First-principles data

According to r²SCAN+rVV10, Li₃Mg₂Cu₃Ge₂Si (Imm2) has a width of the transparency window above the lowest plasmon of 0.00 eV, a spectral width of the hyperbolic region of 0.00 eV, a metric chroma (C*) of 26, a CIE L* of 56, an a* of -7 and a CIELAB b* of -25.

At the r²SCAN+rVV10 level, Ca₃N (P6₃/mcm) shows a width of the transparency window above the lowest plasmon of 0.11 eV, a spectral width of the hyperbolic region of 0.00 eV, a metric chroma (C*) of 42, a CIE L* of 61, an a* of 35 and a CIELAB b* of 24.

At the r²SCAN level, CaLu₃CO₃ (I4₁32) shows a width of the transparency window above the lowest plasmon of 0.00 eV, a spectral width of the hyperbolic region of 0.00 eV, a metric chroma (C*) of 10, a CIE L* of 39, an a* of 1 and a CIELAB b* of -10.

According to r²SCAN, LiSc₃O₃N (Pm-3m) has a width of the transparency window above the lowest plasmon of 1.87 eV, a spectral width of the hyperbolic region of 0.00 eV, a metric chroma (C*) of 70, a CIE L* of 57, an a* of 25 and a CIELAB b* of 66.